DFT results

La₃Pd₄Ga₄ (space group Immm, orthorhombic) / PET-OMAD-S (machine-learned potential) (remark: doubtful: it relaxed to a cell whose proportions differ from the given one's by over 8%) / bulk modulus: 86 GPa
LiInS2 (space group Pna21) / r²SCAN / bulk modulus: 40 GPa
K2SnAs2S6 (space group P-3) / r²SCAN+rVV10 / bulk modulus: 35 GPa
PbSiOSe₂ (space group P2₁2₁2₁, orthorhombic) / HSE / bulk modulus: 33 GPa
Co3Pt5 (space group P4/mmm) / r²SCAN / bulk modulus: 239 GPa
La₃Pt₂Zn₄ (space group C2/m, monoclinic) / r²SCAN / bulk modulus: 74 GPa
ordered AlSe₀.₂S₀.₈ (space group Immm, orthorhombic), at the lattice parameters of Sc₅SeS₄ / PET-OMAD-S (machine-learned potential) / bulk modulus: 59 GPa
CaNdAlO4 (space group I4mm) / r²SCAN+U / bulk modulus: 176 GPa
Mn₄Ni₅ (space group I4/mmm, tetragonal) / GGA-PBEsol (remark: not the ground state) / bulk modulus: 196 GPa
C₁₀H₂₀MgO₁₂ (space group P-1, triclinic) / r²SCAN+rVV10 / bulk modulus: 26 GPa
SrCaSn₂S₄ (space group P2/m, monoclinic) / r²SCAN+rVV10 / bulk modulus: 60 GPa
calcite-type magnesium carbonate / BLYP, Reuss's bound, as under hydrostatic pressure / bulk modulus: 96 GPa [experimental value: bulk modulus = 114 GPa (magnesite)]
LaFe₄Ga₈ (space group I4/mmm, tetragonal) / r²SCAN / bulk modulus: 99 GPa
Sr₃Rh₂Cu (space group R-3c, rhombohedral) / r²SCAN / bulk modulus: 49 GPa
Ti₆Sn₂S (space group P-62m, hexagonal) / r²SCAN / bulk modulus: 129 GPa
Nb₈Zn (space group I4/mmm, tetragonal) / r²SCAN / bulk modulus: 170 GPa
ordered Hg₀.₅Zn₀.₅S (space group P3m1, trigonal) / r²SCAN / bulk modulus: 65 GPa
calcium heptafluorotantalate (space group P2₁/m, monoclinic) / r²SCAN / bulk modulus: 65 GPa
CoNiW₂Sb₄ (space group P-3m1, trigonal) / GGA-PBEsol / bulk modulus: 153 GPa
YIrGa₃ (space group Pm-3m, cubic) / r²SCAN / bulk modulus: 128 GPa
Cs₄Sr₃Br₁₀ (space group I4/mmm, tetragonal) / r²SCAN+rVV10 / bulk modulus: 18 GPa
Pt₉Ga₂Sb (space group P4/mmm, tetragonal) / r²SCAN / bulk modulus: 229 GPa
aluminum vanadate (space group P-1, triclinic) / r²SCAN+U / bulk modulus: 122 GPa
AgZn₇Al₁₂ (space group R-3, rhombohedral) / r²SCAN / bulk modulus: 79 GPa